BiOF in No. 166 by r2SCAN + spin-orbit coupling → valence spin splitting 0.00 meV, valence spin splitting coefficient α 0.00 eV Å, conduction spin splitting 0.00 meV, conduction spin splitting coefficient α 0.00 eV Å
KTl2Cl4 in No. 12 by r2SCAN+rVV10 → band centre from the valence band top (filled shells, Cl 3p) -1.91 eV
Y6Ge2BiTe3 in No. 12, Bi_Te^× center (site 1 of 2), 36-atom cell, μi = μi(pure element) by optB88-vdW (remark: doubtful: it includes the strain energy of another functional's geometry) → formation energy 1.40 eV
Hf2NiSi2 in C2/m by r2SCAN meta-GGA → elastic constant (C11) 268 GPa, elastic constant (C12) 142 GPa, elastic constant (C13) 129 GPa, elastic constant (C22) 265 GPa, elastic constant (C23) 120 GPa, elastic constant (C33) 269 GPa